Task: estimate the r2SCAN+rVV10 result for AsS in P212121.
Answer: minimum As–S interatomic distance 2.23 Å

Q: What does r²SCAN give for MoTe2O7 in P21/c (300 K)?
A: The lattice heat conductivity is 1.5 W m-1 K-1, the isotopically pure lattice thermal conductivity is 1.5 W m-1 K-1, the lattice thermal conductivity of a polycrystal with 100 nm grains is 1.3 W m-1 K-1, the lattice contribution to the thermal diffusivity is 0.74 mm²/s, the isochoric heat capacity Cv is 2.08 MJ/(m³ K) and the anharmonic linewidth/frequency (heat-capacity-weighted, %) is 3.0.

Q: What does r2SCAN+rVV10 give for Bi3SnY8Te4 in R-3m?
A: The tin electric field gradient (Vzz) is 1.29 ×10²¹ V/m², the asymmetry parameter of the electric field gradient at Sn is 0.00, the bismuth electric field gradient (Vzz) is 3.92 ×10²¹ V/m², the asymmetry parameter of the electric field gradient at Bi is 0.38, the magnitude of CQ(Bi) is 40.0 MHz and the frequency of the uppermost Bi NQR line is 6.59 MHz.

Q: What does r²SCAN give for GaInAu in F-43m?
A: The bare Drude plasma energy is 7.48 eV, the lowest plasmon energy is 10.96 eV, the localised surface plasmon Q factor (−ε1/ε2) for 633 nm light is 0.00, the absorptance averaged over the solar spectrum in the opaque limit is 26 %, the light transmittance τv of a 10 nm layer is 11 % and the mean imaginary dielectric constant ε₂ due to interband transitions at wavelengths of 800 to 2500 nm is 32.